DFT results

Compound, Symmetry, Functional, Remark, Result
tantalum nickel germanide (TaNiGe), "Pnma, No. 62", DFT (PBEsol), -, conventional cell volume (12 atoms) 166.5 Å³
La-Mg-Cu compound LaMg2Cu2, "I4/mmm, No. 139", MACE-MPA-0 (machine-learned potential), -, unit-cell volume (10 atoms) 214.8 Å³; volume per atom 21.48 Å³
Sr-Hg compound Sr2Hg, "P4/mmm, No. 123", r2SCAN meta-GGA, -, cell volume V (Z = 2) 234.3 Å³
CuAu-ordered InGaP2, -, GFN1-xTB (tight binding), -, volume of the unit cell (4 atoms) 96.26 Å³
TiPtAl, P-62c, r2SCAN meta-GGA, -, unit cell volume (Z = 6) 285.3 Å³; volume per atom 15.85 Å³
NiAl2S4, R-3m, r2SCAN+rVV10, -, unit cell volume (hexagonal axes) 404.9 Å³; number of atoms in the cell 21
indium aluminum phosphide (In3Al2P5), "Imm2, No. 44", DFT (PBE), -, unit-cell volume (20 atoms) 480.0 Å³
cadmium hydride (CdH2), "Pbcn, No. 60", DFT (PBEsol), -, volume of the conventional unit cell (12 atoms) 135.2 Å³
gallium aluminum arsenide (Ga3Al2As5), "I-4m2, No. 119", DFT (PBEsol), -, unit-cell volume 455.7 Å³; number of formula units Z 2
bütschliite K2CaC2O6, -, MACE-MPA-0 (machine-learned potential), -, cell volume V (hexagonal axes) 483.4 Å³; number of atoms in the cell 33
Ti-Ga-Al compound TiGaAl, "I4_1md, No. 109", PET-OMAD-S (machine-learned potential), -, cell volume V (Z = 8) 366.3 Å³
Zn4STe3, "P-43m, No. 215", Stillinger-Weber (force field), -, conventional cell volume (8 atoms) 208.7 Å³
Pt6Ni5P, Immm, MACE-MPA-0 (machine-learned potential), -, unit cell volume 322.2 Å³; number of atoms in the cell 24
Ti2SnC MAX phase, -, DFT-LDA, -, conventional cell volume 114.2 Å³; number of formula units Z 2
NbFeN2, P-4m2, PET-OMat-S (machine-learned potential), -, unit cell volume 46.92 Å³; number of atoms in the cell 4
ArW2Te4, P-3m1, r2SCAN+rVV10, -, unit cell volume (Z = 1) 191.9 Å³
Zr-Pt-Hg-Au compound ZrPt4Hg2Au2, "Imm2, No. 44", MACE-MPA-0 (machine-learned potential), -, cell volume (Z = 2) 317.8 Å³
calcium tin sulfide (CaSn2S5), "Pmmn, No. 59", rVV10, -, unit cell volume (Z = 2) 437.2 Å³
indium bismuth antimonide (In4Bi3Sb), "P-43m, No. 215", SevenNet-l3i5 (machine-learned potential), -, volume of the unit cell (8 atoms) 314.7 Å³
Mn8SeTe7, "P3m1, No. 156", r2SCAN+rVV10, not the ground state, cell volume V 497.4 Å³; number of formula units Z 1
cesium palladium rhodium oxide (CsPd2Rh2O8), "C2/m, No. 12", r2SCAN meta-GGA, -, volume of the unit cell (Z = 2) 322.7 Å³
Pb10TeSSe8, "P-1, No. 2", GFN1-xTB (tight binding), -, unit cell volume (20 atoms) 520.9 Å³; volume per atom 26.05 Å³
gallium aluminum vanadium oxide (GaAlV2O6), "R3, No. 146", r2SCAN+U, -, "unit cell volume (hexagonal axes, 30 atoms) 289.8 Å³"
Hf-Ti compound HfTi2, "P6/mmm, No. 191", r2SCAN meta-GGA, -, cell volume V 57.42 Å³; number of atoms in the cell 3
Ti-W-In compound Ti2WIn, "P4/mmm, No. 123", r2SCAN meta-GGA, -, unit cell volume (Z = 1) 69.60 Å³
sodium lanthanum bismuth telluride (Na2LaBiTe4), "P2/m, No. 10", PET-OMat-S (machine-learned potential), -, unit cell volume (Z = 1) 275.8 Å³; volume per atom 34.48 Å³
nickel palladium fluoride (NiPdF6), "R-3, No. 148", r2SCAN+U, -, unit cell volume (hexagonal axes) 281.3 Å³; number of formula units Z 3
cesium indium neptunium bromide (Cs2InNpBr6), "Pmmn, No. 59", r2SCAN+U, -, unit cell volume (Z = 2) 891.4 Å³
Fe-Co-Pt-Ni compound FeCoPtNi, "R3m, No. 160", EAM (force field), -, "unit cell volume (hexagonal axes, 12 atoms) 143.3 Å³; volume per atom 11.94 Å³"
Ge2Sb2Te4Se, "P3m1, No. 156", r2SCAN+D4, -, unit cell volume 259.9 Å³; number of formula units Z 1
LaIrZn, Pnma, r2SCAN meta-GGA, -, volume of the unit cell (Z = 8) 497.3 Å³
CsBe4As2P, "C2/m, No. 12", HSE06 hybrid DFT, -, unit-cell volume (Z = 2) 285.4 Å³